DFT results

crystal  symmetry  method  result
Co1 K2 O6 Se2  C2/m  r2SCAN+U  distance to the next valence band of its spin 0.04 eV
PuO2(O2)·4H2O  C2/c  r2SCAN+rVV10  distance to the next valence band of its spin 0.00 eV; distance to the valence top of the other spin 0.08 eV
Ba2 Co1 La2 O12 Te2  R-3  r2SCAN+U  distance to the next valence band of its spin 0.01 eV
CsNaRuCl6  C2  r2SCAN+rVV10  distance to the next valence band of its spin 0.56 eV
Cs2 S3 U1  C2/m  r2SCAN+rVV10  distance to the next valence band of its spin 0.00 eV
PaBr2Cl  Imm2  r2SCAN+rVV10  distance to the next valence band of its spin 0.37 eV
Am1 Ba2 Cu1 O6  I4/mmm  r2SCAN  distance to the next valence band of its spin 0.03 eV
Cr1 F3  Fd-3m  r2SCAN+U  distance to the next valence band of its spin 0.00 eV
Cl3 Gd5 O10 Te2  C2/m  r2SCAN  distance to the next valence band of its spin 0.10 eV
MnWO3Cl2  Cmcm  r2SCAN+U  distance to the next valence band of its spin 0.15 eV
Br8 Pb2 Pu1 Tl1  P2/m  r2SCAN+rVV10  distance to the next valence band of its spin 0.11 eV; distance to the valence top of the other spin 0.78 eV
Cl3 Mn1 Tl1  Pnma  r2SCAN+U  distance to the next valence band of its spin 0.00 eV
F6 Fe1 Zr1  Immm  r2SCAN+U  distance to the next valence band of its spin 2.20 eV
Y2CuTiS5  Cmc21  r2SCAN  distance to the next valence band of its spin 0.00 eV
Ba1 Cl6 Na1 U1  P-31c  r2SCAN+U  distance to the next valence band of its spin 0.00 eV
Bi1 Cl6 Pd1  C2/m  r2SCAN+rVV10  distance to the next valence band of its spin 0.78 eV
Cu1 Fe1 K1 S2  I-4m2  r2SCAN  distance to the next valence band of its spin 0.96 eV
Cl5 Hg1 K1 Mn1  C2/c  r2SCAN+U+rVV10  distance to the next valence band of its spin 0.06 eV
Cs2 Cu1 F6 Tl1  Fm-3m  r2SCAN  distance to the next valence band of its spin 0.97 eV
Ce2 Cl3 H1  C2/m  r2SCAN+U  distance to the next valence band of its spin 0.20 eV
wilhelmkleinite (ZnFe2(AsO4)2(OH)2)  -  r2SCAN+U  distance to the next valence band of its spin 0.00 eV